First-principles data

According to r2SCAN+DMFT at 600 K, paramagnetic, BaCu3O4 in Cmmm has a largest equal-time local moment ⟨m_z²⟩^(1/2) from dynamical mean-field theory (DMFT) of 0.90 Bohr magnetons and a largest long-lived local moment of the paramagnet along a single axis from dynamical mean-field theory of 0.46 Bohr magnetons.